{"formula": "AgHg2AlS4", "sg": "I-42m", "xc": "r2SCAN+SOC", "remark": "The undoped crystal's own electrons and holes change the coefficient by 10 μV/K or more up to 10¹⁹ per cm³ at 900 K, and the second set's often at heavier doping and lower temperature too. Those values, of which some even have their sign reversed, hang on the gap, and on giving electrons and holes the same relaxation time. r2SCAN usually makes a gap too narrow. HSE06 gives these bands a gap of 1.55 eV", "intrinsic Seebeck coefficient along the a axis at 600 K [μV/K]": -525, "intrinsic Seebeck coefficient along the a axis at 900 K [μV/K]": -342, "intrinsic Seebeck coefficient along the c axis at 600 K [μV/K]": -597, "intrinsic Seebeck coefficient along the c axis at 900 K [μV/K]": -394}
{"formula": "Al5Ge (110) surface", "sg": "Cmmm, no. 65", "xc": "DFT-PBEsol", "E_surf [J/m2]": 0.9}
{"formula": "SiO2", "sg": "Cc, no. 9", "xc": "r2SCAN+D4", "minimum optical phonon frequency ω_min at the Γ point (imaginary modes negative) [1/cm]": 48.62, "mean clamped-ion dielectric constant": 2.176, "static refractive index n(0) averaged over directions": 1.475, "measured": "refractive index = 1.47 (tridymite, at 589 nm, average over directions); SiO2 (amorphous): electronic permittivity = 2.13"}
{"formula": "melt-quenched amorphous Co50Fe32B18 (at.%)", "xc": "DFT-r2SCAN", "remark": "a learned potential made the glass", "mass density [g/cm³]": 7.985, "average coordination number": 12.3, "mean nearest-neighbour bond distance [Å]": 2.444, "per-atom formation energy [eV/atom]": 0.0213}
{"formula": "EuNbO4", "sg": "C2/c", "xc": "DFT-r2SCAN", "mean Bader effective charge QB of Eu [e]": 2.18, "mean Bader effective charge QB of Nb [e]": 2.79, "mean Bader effective charge QB of O [e]": -1.24}
{"formula": "TaO2F", "sg": "P3121, no. 152", "xc": "DFT-r2SCAN", "ρ [g/cm³]": 6.44, "decomposition energy ΔEd (compound minus competing phases) [meV per atom]": -41, "cohesive energy (E_coh) [eV/atom]": 6.91}
{"formula": "Zr2NbGe2", "sg": "P4/mbm, no. 127", "xc": "DFT-r2SCAN", "average DOS within approximately ±0.2 eV of the Fermi level [states/eV per atom]": 0.444}
{"formula": "monoclinic ZrO2", "sg": "P21/c", "case": "F on O's site next to La on Zr's site", "xc": "DFT-HSE06", "remark": "the host may rearrange around F_O–La_Zr(+2)", "total magnetization for charge state q = +2 [Bohr magnetons]": 2}
{"formula": "Ge4Se3", "sg": "P-31m, no. 162", "xc": "DFT-HSE06", "cell volume per atom [Å^3/atom]": 28}
{"formula": "α-Ge3N4", "case": "calculated at 300 K", "xc": "DFT-r2SCAN", "median mean free path of heat-carrying phonons [nm]": 350, "median velocity of the phonons responsible for heat conduction [km/s]": 4.0, "κ-weighted median phonon relaxation time [ps]": 74}
{"formula": "YSiO2N", "sg": "Pnma", "xc": "DFT-r2SCAN", "magnetization M [μB per atom]": 0.0}
{"formula": "Sc6Pt2O", "sg": "P21/c, no. 14", "xc": "DFT-r2SCAN", "maximum ρλ over the transport axes [×10⁻¹⁶ Ω m²]": 112}
{"formula": "C18H18Br2N2", "sg": "P21/c, no. 14", "case": "N-site vacancy, equilibrated with the crystal's decomposition phases", "xc": "r2SCAN+rVV10 with HSE06 band edges", "remark": "Its formation energy is below zero at every Fermi level, so either the crystal takes up this defect in bulk, or a competing phase that would limit it isn't listed", "formation energy (charge +1, Fermi level at VBM) [eV]": -1.47, "formation energy (charge 0, Fermi level at VBM) [eV]": -0.46, "formation energy (charge -1, Fermi level at VBM) [eV]": 3.60}
{"formula": "W2MnB2", "sg": "P4/mbm", "xc": "DFT-r2SCAN", "elastic shear modulus [GPa]": 208, "E-modulus [GPa]": 511, "Poisson's ratio (μ)": 0.23, "ρ [g/cm³]": 13.9, "K [GPa]": 313, "Ranganathan–Ostoja-Starzewski anisotropy index": 0.14}
{"formula": "VMoO5", "sg": "P4/n, no. 85", "xc": "vdW-DF2", "E_form [eV/atom]": -2.5}
{"formula": "Li3MgPt4Te4", "sg": "P-43m", "xc": "r2SCAN+rVV10", "bandwidth of hyperbolic dispersion [eV]": 0.00, "CIE 1976 a,b chroma": 8, "CIE 1976 lightness (L*)": 57, "CIELAB a*": 4, "color coordinate b*": 7, "lowest plasma energy Ep over electric-field directions [eV]": 4.96}